Computed values

[diffusion Monte Carlo on cohesion (with LDA's fixed nodes, against r2SCAN)] LiSiB [P6_3mc]: ΔE_coh (DMC − DFT) = -0.08 eV per atom
[diffusion Monte Carlo on cohesion (with LDA's fixed nodes, against r2SCAN)] BaSi7P10 [P1]: ΔE_coh (DMC − DFT) = -0.03 eV per atom